r2SCAN gives ScTiB$_4$ (No. 71) an imaginary part of the interband dielectric function at 0.5 eV of 12, an imaginary part of the interband dielectric function at 0.75 eV of 18, an imaginary part of the interband dielectric function at 1 eV of 8.1, an imaginary part of the interband dielectric function at 1.25 eV of 6.0, an imaginary part of the interband dielectric function at 1.5 eV of 11 and an imaginary part of the interband dielectric function at 2 eV of 18.
r2SCAN gives dolomite-type BaSn(BO$_3$)$_2$ an elastic tensor component C$_{11}$ of 237 GPa, an elastic tensor component C$_{12}$ of 81.0 GPa, an elastic tensor component C$_{13}$ of 80.0 GPa, an elastic tensor component C$_{33}$ of 103 GPa, an elastic tensor component C$_{44}$ of 32.4 GPa and an elastic tensor component C$_{14}$ of 14.9 GPa.
r2SCAN + spin-orbit coupling gives holes in Rb2PtCl6 (Fm-3m) a largest ratio of power factor to scattering time at 300 K of 13 ×10¹⁰ W/(m K² s), a largest ratio of power factor to scattering time at 600 K of 15 ×10¹⁰ W/(m K² s) and a largest ratio of power factor to scattering time at 900 K of 14 ×10¹⁰ W/(m K² s).
r2SCAN gives CsScSn2F8 (P-1) an electric field gradient V$_{zz}$ at Cs of 10.7 ×10²¹ V/m², an electric field gradient asymmetry η at the cesium nucleus of 0.56, a magnitude of the Cs quadrupole coupling constant of 0.886 MHz, a highest NQR transition frequency for Cs of 0.184 MHz, an electric field gradient V$_{zz}$ at Sc of -1.65 ×10²¹ V/m² and an electric field gradient asymmetry η at the scandium nucleus of 0.87.
r2SCAN predicts that Pd$_9$Si$_2$ (No. 62) has a Pd–Si nearest-neighbor distance of 2.34 Å.
r2SCAN+rVV10 gives TlAl$_3$As$_4$ (No. 121) an incompressibility of 70 GPa.
r2SCAN predicts that Mg$_6$GaAl$_2$ (No. 15) has a bare Drude plasma energy of 5.20 eV, a minimum unscreened plasma energy over polarizations of 4.44 eV, an energy of the lowest plasmon mode of 12.38 eV, a plasmonic quality factor −ε$_1$/ε$_2$ at 633 nm of 1.6, a solar absorptance of an opaque sample of 16 % and a light transmittance τ$_v$ of a 10 nm layer of 15 %.
r2SCAN with HSE06 band edges gives the point defect $\mathrm{Tb_{Sc}}$ in ScNbO$_4$ (No. 30) (under the most favorable growth conditions for the defect) (remark: further charges may be stable) a defect formation energy ΔH$_D$,q (q = 0, E$_F$ = E$_V$) of 0.80 eV.
r2SCAN + spin-orbit coupling predicts that Nb$_2$Mn$_3$Co (No. 194) has a local orbital moment on Nb for spin quantisation along the c axis of -0.005 μ_B, a local orbital moment on Co for spin quantisation along the c axis of 0.069 μ_B, an orbital moment μ$_L$ of Nb with magnetisation parallel to [120] of -0.005 μ_B and an orbital moment μ$_L$ of Co with magnetisation parallel to [120] of 0.056 μ_B.
HSE06 predicts that the point defect $\mathrm{Li_{Mg}}$ in Mg$_2$Ge$_3$O$_8$ (No. 12) (remark: further charges may be stable) has an ε(+/0) − E$_v$ of 0.28 eV, an E$_c$ − ε(+/0) of 5.04 eV, an ε(0/−) − E$_v$ of 1.05 eV and an E$_c$ − ε(0/−) of 4.26 eV.
HSE06+D3 predicts that rock-salt EuSe (No. 225) has a formation enthalpy of -2.36 eV/atom. As measured, it has a formation enthalpy of -392.4 kJ/mol (rock-salt, 298 K).
PBEsol predicts that NiAl$_5$ (No. 12) has a longitudinal wave speed c$_L$ in a polycrystal of 6.759 km s⁻¹, a polycrystalline shear wave velocity of 3.511 km s⁻¹ and a Debye temperature from elastic constants of 478.8 K.
r2SCAN gives Na$_2$HfSi$_2$O$_7$ (No. 2) a √⟨u²⟩ per Cartesian component for Na at 298 K of 0.129 Å, a √⟨u²⟩ per Cartesian component for Hf at 298 K of 0.064 Å, a √⟨u²⟩ per Cartesian component for Si at 298 K of 0.066 Å and a √⟨u²⟩ per Cartesian component for O at 298 K of 0.094 Å.
r2SCAN predicts that La4Si2O7S3 (I41/amd) has an average self-force constant of La of 159 N/m, an average self-force constant of Si of 706 N/m, an average self-force constant of O of 275 N/m and an average self-force constant of S of 91 N/m.
r2SCAN predicts that Sc$_2$InAl (No. 123) has a mass per unit volume of 4.62 g cm⁻³, a formation energy with respect to competing phases of 9 meV per atom, a cohesive energy per atom of 4.02 eV/atom and a N(E$_F$) of 0.54 per eV per atom.
PBEsol predicts that YbCo$_2$ (No. 227) has an electron-phonon coupling strength in the minority spin channel of 0.75 and a minority-spin transport electron-phonon coupling constant of 0.72.